First-principles data

Within r2SCAN meta-GGA, C on O's site next to La on Zr's site in monoclinic ZrO2 (P21/c) is found to have a metastable transition level (4+/3+) above Ev of 1.29 eV, a metastable triple donor level (3+/2+) above Ev of 2.28 eV, a metastable double donor level (2+/1+) above Ev of 2.28 eV, a metastable donor level (1+/0) above Ev of 2.19 eV, a metastable double acceptor level (1-/2-) above Ev of 3.02 eV and a metastable triple acceptor level (2-/3-) above Ev of 2.69 eV.